Simulation summary

CdZnSe2 (Cm), Cd vacancy, site 2a at 0 0 0, in the growth that favours it most by r2SCAN+rVV10 with HSE06 band edges => formation energy E_f of the defect with charge +2 for a Fermi level at the top of the valence band 1.82 eV, formation energy E_f of the defect with charge 0 for a Fermi level at the top of the valence band 2.32 eV, formation energy E_f of the defect with charge -1 for a Fermi level at the top of the valence band 2.32 eV, formation energy E_f of the defect with charge -2 for a Fermi level at the top of the valence band 3.24 eV